With HSE, we obtain for TaCr2InB4 (tantalum chromium indium boride) [Pmmm] a cell volume V (Z = 1) of 80.39 Å³. With PET-MAD-S 1.6+D3(BJ) (machine-learned potential), we obtain for Li8SnO6 (lithium tin oxide) [R-3] a unit cell volume (hexagonal axes, Z = 3) of 382.1 Å³. With optB88-vdW, we obtain for CsBaHgBi intermetallic [F-43m] a cell volume V (Z = 4) of 683.4 Å³. Calculations on NaCa2Fe2N3 (sodium calcium iron nitride) [Cc] with GGA-PBEsol yield a volume of the conventional unit cell of 450.2 Å³ and a number of formula units Z of 4. With GGA-PBEsol, we obtain for MnHfF6 [R-3] a cell volume V (hexagonal axes, Z = 3) of 410.3 Å³. With r²SCAN+D3(BJ)-ATM, we obtain for C1 N1 Nb1 Ti1 [P21/m] a unit cell volume of 82.90 Å³, a number of formula units Z of 2 and a volume per atom of 10.36 Å³. Calculations on Ni2PbO4 [Fd-3m] with r²SCAN+rVV10 yield a cell volume of 647.3 Å³ and a number of formula units Z of 8. With PET-OMat-S (machine-learned potential), we obtain for LaAl3 intermetallic [R-3m] a cell volume (hexagonal axes, 36 atoms) of 767.4 Å³.